DFT results

## tetragonal Cd2Zr (I41/amd)
r2SCAN meta-GGA results
volume of the unit cell (Z = 8): 512.2 Å³

## monoclinic Al2Pd13 (C2/m)
r2SCAN meta-GGA results
conventional cell volume (Z = 2): 441.3 Å³

## LaAlSi (P-6m2)
MACE-MPA-0 (machine-learned potential) results
volume of the conventional unit cell: 68.79 Å³
number of atoms in the cell: 3

## monoclinic BaBrH3Sr (C2/m)
PET-OMat-S (machine-learned potential) results
unit cell volume: 488.6 Å³
number of atoms in the cell: 24

## tetragonal AuCaCuSi2 (I-4m2)
r2SCAN meta-GGA results
conventional cell volume: 174.5 Å³
number of formula units Z: 2

## tetragonal GeInMn2 (P4/mmm)
r2SCAN meta-GGA results
remark: doubtful: it relaxed to a cell whose proportions differ from the given one's by over 8%
unit cell volume: 68.35 Å³
number of atoms in the cell: 4

## triclinic CoO32Se8Te7 (P1)
r2SCAN meta-GGA results
volume of the conventional unit cell (Z = 1): 750.2 Å³

## orthorhombic Al2Fe3Hf (Cmmm)
r2SCAN meta-GGA results
remark: doubtful: the cell isn't fully relaxed
volume of the unit cell (Z = 2): 163.1 Å³

## GaCl3 (C2/m)
rev-vdW-DF2 results
cell volume V (Z = 4): 465.1 Å³

## monoclinic Os4Si14Y5 (P21/c)
r2SCAN meta-GGA results
volume of the unit cell: 807.8 Å³
number of atoms in the cell: 46

## tetragonal AlTa3 (P4/mmm)
r2SCAN meta-GGA results
unit cell volume (Z = 1): 69.48 Å³

## trigonal Cd3S3TeZn (P3m1)
optB88-vdW results
volume of the unit cell: 217.6 Å³
number of formula units Z: 1

## tetragonal As2F2OSr2Ti2 (I4/mmm)
SevenNet-0 (machine-learned potential) results
volume of the unit cell (18 atoms): 329.5 Å³
volume per atom: 18.30 Å³

## orthorhombic CNTi2 (Pmma)
rev-vdW-DF2 results
unit cell volume (8 atoms): 78.44 Å³
volume per atom: 9.805 Å³

## tetragonal CdCl2Cs2F2 (P4/mmm)
DFT-LDA results
cell volume V: 187.1 Å³
number of formula units Z: 1

## Ni7Fe22O40 (P-1)
r2SCAN+U results
volume of the unit cell: 730.0 Å³
number of formula units Z: 1
volume per atom: 10.58 Å³